Crystal & Space group & Theory & Remark & Result \\
\hline
SrCa₂SSe₂ & Immm & DFT-PBEsol & - & volume of the conventional unit cell 308.5 Å³; number of formula units Z 2 \\
stibioclaudetite (SbAsO₃) & - & r²SCAN+rVV10 & - & volume of the unit cell 317.2 Å³; number of formula units Z 4 \\
Ga3AlSb2As2 & Pm & DFT-PBEsol & - & cell volume (8 atoms) 204.5 Å³; volume per atom 25.56 Å³ \\
La₂MnVO₆ & Fm3̄m & PET-OMat-S (machine-learned potential) & not the ground state & unit-cell volume 500.4 Å³; number of atoms in the cell 40; volume per atom 12.51 Å³ \\
Hf2SnSSe5 & P3m1 & r²SCAN+D3(BJ) & - & unit cell volume 225.4 Å³; number of atoms in the cell 9; volume per atom 25.04 Å³ \\
LaAgAl₂ & Cmcm & DFT (r2SCAN) & - & cell volume 366.9 Å³; number of atoms in the cell 16 \\
cubic perovskite CaNbO₃ & - & DFT-PBE & - & volume of the unit cell (Z = 1) 65.03 Å³ \\
Co₂Al₃ & P3̄m1 & GAM & - & volume of the conventional unit cell 67.54 Å³; number of atoms in the cell 5 \\
SbI₂F & P1̄ & r²SCAN+rVV10 & - & volume of the unit cell (8 atoms) 276.6 Å³ \\
NbRhCo4 & F-43m & TM & - & unit cell volume 291.4 Å³; number of formula units Z 4; volume per atom 12.14 Å³ \\
YNbB₄ & Immm & DFT (r2SCAN) & - & unit-cell volume (Z = 2) 125.3 Å³; volume per atom 10.44 Å³ \\
SrAl2O4 & P21 & PBE+D3 & - & cell volume (28 atoms) 385.3 Å³ \\